{"compound": "tetragonal zinc gold indium telluride Zn₂AuInTe₄", "space_group": "I-42m, tetragonal", "system": "temperature: 300", "method": "Boltzmann equation in PBEsol", "mean κL at 300 K (BTE, PBEsol) [W/m-K]": 1.79, "lowest directional κL at 300 K from the PBEsol phonon Boltzmann transport equation [W/m-K]": 1.56, "lattice thermal conductivity anisotropy κ_max/κ_min at 300 K (PBEsol, BTE)": 1.22, "mean relative phonon linewidth at 300 K (BTE, PBEsol) [%]": 2.81, "κC/(κP + κC) at T = 300 K (PBEsol phonon BTE) [%]": 4.47}